Simulation summary

AlGaN (Al fraction 0.25)/InGaN (In fraction 0.1875) heterojunction, pseudomorphic on GaN(10$\bar{1}$0); HSE06 + spin-orbit coupling; conduction band offset E$_{c}$(second layer) − E$_{c}$(first layer): -0.728 eV; calculated band gap of the first layer: 3.62 eV